Simulation summary

tetragonal FrNa2SbS4 [#121] / r²SCAN+rVV10 / n-type DOS effective mass: 1.2 mₑ / conduction band effective density of states Nc at 300 K: 3.1e+19 cm⁻³ / energy of the next conduction band above the lowest one: 1.81 eV / hole eff. mass: 2.1 mₑ / valence-band density-of-states effective mass: 4.8 mₑ / effective density of states for holes at T = 300 K: 2.6e+20 cm⁻³
trigonal potassium protactinium vanadium oxide KPaV2O8 [#164] / r²SCAN / n-type DOS effective mass: 4.1 mₑ / conduction band effective density of states Nc at 300 K: 2.1e+20 cm⁻³ / energy of the next conduction band above the lowest one: 0.00 eV / hole eff. mass: 2.5 mₑ / valence-band density-of-states effective mass: 8.0 mₑ / effective density of states for holes at T = 300 K: 5.7e+20 cm⁻³
Cs2PbZnCl6 [Fm-3m] / r²SCAN+rVV10 / n-type DOS effective mass: 0.89 mₑ / conduction band effective density of states Nc at 300 K: 2.1e+19 cm⁻³ / energy of the next conduction band above the lowest one: 2.13 eV / hole eff. mass: 0.69 mₑ / valence-band density-of-states effective mass: 2.0 mₑ / effective density of states for holes at T = 300 K: 7.3e+19 cm⁻³
orthorhombic AgInGeS3 [#63] / r²SCAN / n-type DOS effective mass: 1.0 mₑ / conduction band effective density of states Nc at 300 K: 2.7e+19 cm⁻³ / energy of the next conduction band above the lowest one: 0.11 eV / hole eff. mass: 0.61 mₑ / valence-band density-of-states effective mass: 1.3 mₑ / effective density of states for holes at T = 300 K: 3.6e+19 cm⁻³